Simulation summary

Crystal & Symmetry & Method & Interband transition threshold [eV] & Solar-weighted absorptance of an optically thick sample [%] & Luminous transmittance of a 10 nm thick film [%] & Width of the energy range where the principal components of Re ε differ in sign [eV] & Absorptive part ε$_{2}$ of the interband dielectric function averaged from 800 to 2500 nm \\
\hline
orthorhombic BiMg$_{2}$IrO$_{8}$ & Cmmm & r²SCAN & 0.45 & 67 & 47 & 0.00 & 6.0 \\
orthorhombic AuScSnTe$_{3}$ & Cmcm & r2SCAN+rVV10 & 0.56 & 53 & 18 & 0.00 & 5.3 \\